Crystal & Space group & Functional & Mean atomic volume [Å3/atom] \\
\hline
HfICl2 & Pmmn & r2SCAN+rVV10 & 31.2 \\
Zr$_{3}$Se$_{4}$ (zirconium selenide) & Cmmm, no. 65 & DFT (r2SCAN) & 22.4 \\